CoNi5As (space group P4/mmm) by r2SCAN -> modulus of rigidity (G) 76.5 GPa, elastic modulus (E) 202 GPa, negative ratio of transverse to axial strain 0.32, calculated density 8.65 g/cc, bulk modulus of elasticity 190 GPa, elastic anisotropy index Aᵁ 0.96
tetragonal TiFeCo2Ir2Ga2 (space group No. 115) by r2SCAN -> Ti-site V_zz -0.03 ×10²¹ V/m², Fe quadrupolar asymmetry parameter η_Q 0.00, Co-site V_zz -0.36 ×10²¹ V/m², magnitude of the Co quadrupole coupling constant 3.65 MHz
trigonal Ca2Bi2Se5 (space group No. 164), Bi_Ca, under the most favorable growth conditions for the defect by r²SCAN+rVV10 with HSE06 band edges (remark: further charges may be stable) -> defect formation energy of the +1 charge state for E_F at the valence band edge -0.73 eV, defect formation energy of the 0 charge state for E_F at the valence band edge 0.71 eV
LaGaTe2 (space group R-3m) by r²SCAN+rVV10 -> minimum La–Te interatomic distance 3.23 angstrom, minimum Ga–Te interatomic distance 3.25 angstrom
orthorhombic Ce2Ru2Pb (space group No. 65) by r2SCAN -> interband ε_2 averaged over 800–2500 nm 36
monoclinic Y4AsTe2Se(001) surface (space group No. 10), top layer a half layer of Te, then 2 Y by r²SCAN+rVV10 -> outward relaxation of surface Te atoms relative to the slab center -0.01 angstrom
tetragonal CaV2Ir2 (space group No. 139) by r2SCAN -> plasma frequency 2.57 eV, RMS Fermi velocity 2.81 ×10⁵ m/s, ρ·λ 22.6 ×10⁻¹⁶ Ω m², ħω_p,min 2.52 eV, ħω_p (max) 2.67 eV, ρλ product along the best axis 18.1 ×10⁻¹⁶ Ω m²
monoclinic MnRhTiSe4 (space group No. 8) by r2SCAN -> magnetic moment per atom 0.6 Bohr magnetons per atom
tetragonal ordered SrAg2Ga1.5Al0.5 (space group No. 115) by r2SCAN -> mean Bader effective charge Q_B of Sr 1.40 e, mean Bader effective charge Q_B of Ag -0.85 e, mean Bader effective charge Q_B of Ga -0.10 e, mean Bader effective charge Q_B of Al 0.87 e
tetragonal Pr2OBr2(001) surface (space group No. 115) by r²SCAN+rVV10 (remark: 4f levels left out) -> surface ionisation energy 3.8 eV
MnPtCoSn (space group F-43m) by LDA -> N(E) within ~0.2 eV of E_F 0.901 states/eV per atom, ⟨v_F⟩ 3.064 10⁵ m/s, near-E_F spin polarization -51.70 %, max. atomic spin moment m_s 3.464 Bohr magnetons
monoclinic Ti2WO6 (space group No. 12) by r²SCAN+U -> average on-site harmonic force constant for titanium 311 N/m, average on-site harmonic force constant for tungsten 387 N/m, average on-site harmonic force constant for oxygen 203 N/m
tetragonal CoGaGe (space group No. 129) by r2SCAN -> percentage change in lattice constant a for a volume change of 1% 0.40, percentage lattice strain Δc/c at 1% volume dilatation 0.20
amorphous B18C65N17 (2.546 g/cc) by r²SCAN+rVV10 (remark: a learned potential made the glass; this method failed its lab check; its conductivities tend to be low) -> Allen–Feldman thermal conductivity κ_AF at T = 100 K 0.464 W/mK, Allen–Feldman thermal conductivity κ_AF at T = 150 K 0.847 W/mK, Allen–Feldman thermal conductivity κ_AF at T = 200 K 1.23 W/mK, Allen–Feldman thermal conductivity κ_AF at T = 250 K 1.59 W/mK, Allen–Feldman thermal conductivity κ_AF at T = 400 K 2.36 W/mK, Allen–Feldman thermal conductivity κ_AF at T = 500 K 2.67 W/mK
Ru5PdAl6 (space group Immm) by r2SCAN -> bare conduction-electron plasma energy E_p 5.09 eV, smallest eigenvalue of the unscreened plasma frequency tensor 4.46 eV, lowest plasmon excitation energy 23.01 eV, solar energy absorption of an opaque layer 40 %, T_lum (film thickness 10 nm) 43 %, spectral width of the hyperbolic regime 0.00 eV
tetragonal NiCo2Al3 (space group No. 123) by PET-OMat-S (machine-learned potential) -> lowest zone-center optical phonon frequency (negative if imaginary) 154.2 cm⁻¹